{"compound": "YPtSb", "space_group": "P63mc", "system": "element: Sb", "method": "PBEsol, harmonic", "single-axis r.m.s. vibration amplitude of antimony at 298 K calculated with the PBEsol functional [Å]": 0.074}
{"compound": "Zn2GaSbN4", "space_group": "I-4", "system": "element: Sb", "method": "PBEsol, harmonic", "single-axis r.m.s. vibration amplitude of antimony at 298 K calculated with the PBEsol functional [Å]": 0.060}